First-principles data

ZnCd2Al3Bi3Te3 [Cm] / PET-MAD-S 1.6+D3(BJ) (machine-learned potential) / cell volume V (Z = 2): 768.6 Å³ / volume per atom: 32.02 Å³
SmHf2Rh3 intermetallic [P4/mmm] / DFT (r2SCAN) / unit-cell volume: 111.4 Å³ / number of formula units Z: 1
InK2AsI6 [R3] / PET-OMAD-S (machine-learned potential) / unit cell volume (hexagonal axes): 1222 Å³ / number of atoms in the cell: 30
Li2SiSe3 [Cc] / SevenNet-l3i5 (machine-learned potential) / volume of the conventional unit cell: 568.2 Å³ / number of formula units Z: 4 / volume per atom: 23.68 Å³
cubic CoSe2 / DFT-PBEsol / unit cell volume (12 atoms): 188.3 Å³
LiTc2Rh3 intermetallic [Amm2] / DFT (r2SCAN) / unit-cell volume: 163.3 Å³ / number of formula units Z: 2
KRbLi2Te2 (potassium rubidium lithium telluride) [P4mm] / rev-vdW-DF2 / unit cell volume (6 atoms): 184.9 Å³
Cs2CdSn3Se8 (cesium cadmium tin selenide) [P2_12_12_1] / DFT-PBEsol / unit cell volume (56 atoms): 1851 Å³ / volume per atom: 33.06 Å³
CaSn5O11 [Cmcm] / DFT (r2SCAN) / unit-cell volume (Z = 4): 937.0 Å³ / volume per atom: 13.78 Å³
K3NaSn3Se8 [P4/nbm] / r²SCAN+rVV10 / unit cell volume: 899.7 Å³ / number of atoms in the cell: 30
SrSn3Te4 (strontium tin telluride) [P4/mmm] / r²SCAN+rVV10 / unit cell volume: 266.0 Å³ / number of atoms in the cell: 8
CdPb3TeSe3 [P4mm] / DFT-PBEsol / unit cell volume (8 atoms): 227.0 Å³